First-principles data

orthorhombic MnAlF₅ (Cmcm, No. 63) by hybrid DFT (HSE06) -> net magnetisation per formula unit 0.00 μB
monoclinic Tb₂OBr₃ (C2/m, No. 12) by r2SCAN+rVV10 (remark: 4f moments left out) -> net magnetisation per formula unit 0.00 μB
Ru3Si (Fm-3m) by DFT-PBEsol -> total magnetic moment per formula unit 1.65 μB
trigonal BaTe₂O₆ (P312, No. 149) by r2SCAN+rVV10 -> total magnetic moment 0.00 μB per formula unit
rhombohedral Na₃YF₆ (R3, No. 146) by DFT (r2SCAN) -> net moment per formula unit 0.00 μB
triclinic Cd₂GeSi₃As₄ (P1, No. 1) by DFT (r2SCAN) -> net magnetisation per formula unit 0.00 μB
trigonal Ca₂In₂S₅ (P3̄m1, No. 164) by optB86b-vdW -> total magnetic moment 0.00 μB/formula unit
hexagonal TiAg₃ (P6₃/mmc, No. 194) by DFT (r2SCAN) (remark: other calculations of this phase find no net moment) -> magnetic moment per formula unit 1.62 μB
orthorhombic LiFe₃O₄ (Pmmn, No. 59) by r2SCAN+U -> magnetic moment 0.00 μB/formula unit
trigonal LiPt₂Se₃ (P3̄m1, No. 164) by vdW-DF-cx -> net magnetic moment 0.00 μB per formula unit
orthorhombic Ba₂Pt₂Zn (Immm, No. 71) by DFT-PBE -> total spin moment 0.00 μB per formula unit
tetragonal ZrTiClF₅ (I4mm, No. 107) by SOGGA (remark: not the ground state) -> net magnetic moment 2.0 μB/formula unit
tetragonal YCo₂Al₂B (P4/mmm, No. 123) by DFT (r2SCAN) (remark: the magnetic order is undecided) -> net magnetic moment 1.28 μB/formula unit
trigonal Hf₃NbZn₈ (P3m1, No. 156) by DFT (r2SCAN) -> net magnetic moment 3.43 μB per formula unit
orthorhombic GdRuO₃ (Pnma, No. 62) by DFT (r2SCAN) (remark: the magnetic order is undecided) -> total magnetic moment per formula unit 0.00 μB
cubic W₂MnSi (Fm3̄m, No. 225) by DFT-PBEsol (remark: not the ground state; doubtful) -> net magnetic moment 1.65 μB/formula unit
CrZrO4 (I41md) by DFT (r2SCAN) -> total spin moment 2.00 μB/formula unit
tetragonal Lu₂ZrO₅ (I4̄m2, No. 119) by DFT (r2SCAN) -> total spin moment 0.00 μB per formula unit
orthorhombic TaPd₃ (Pmmn, No. 59) by DFT (r2SCAN) -> total magnetic moment per formula unit 0.00 μB
trigonal RbAgTcF₆ (P3̄1c, No. 163) by DFT (r2SCAN) -> net moment 3.00 μB/formula unit
hexagonal RbMgHF₂ (P6₃/mmc, No. 194) by r2SCAN+rVV10 -> net magnetisation per formula unit 0.00 μB
orthorhombic Ca₂CuO₃ (Immm, No. 71) by hybrid DFT (HSE06) -> magnetic moment per formula unit 0.00 μB
rhombohedral Ba₃La₄O₉ (R3, No. 146) by DFT (r2SCAN) -> magnetic moment per formula unit 0.00 μB
monoclinic Ta₂Fe₃Ni₄ (C2/m, No. 12) by DFT-PBEsol (remark: another spin order may be lower) -> net magnetic moment 6.11 μB per formula unit
MgO (I4/m) by r2SCAN+rVV10 -> net magnetic moment 0.00 μB/formula unit
cubic CrRu₂Ga (Fm3̄m, No. 225) by DFT (LDA) (remark: other calculations of this phase find no net moment) -> net magnetisation per formula unit 1.09 μB
tetragonal V₆Au₂CN (P4/mmm, No. 123) by DFT (r2SCAN) -> magnetic moment 0.00 μB per formula unit
orthorhombic Pt₂Ge₃ (Pnma, No. 62) by OFR2 -> total magnetic moment 0.00 μB/formula unit
cubic Sm₃TmO₆ (Ia3̄, No. 206) by hybrid DFT (HSE06) (remark: 4f moments left out) -> net magnetisation per formula unit 0.00 μB
orthorhombic Rb₂WO₄ (Fddd, No. 70) by DFT (r2SCAN) -> magnetic moment per formula unit 0.00 μB
trigonal V₂CoNi₂Si₄ (P3m1, No. 156) by DFT (r2SCAN) (remark: another spin order may be lower) -> net magnetic moment 1.53 μB/formula unit
orthorhombic BaMnSc₂S₅ (Pnma, No. 62) by DFT (r2SCAN) -> net moment 0.00 μB/formula unit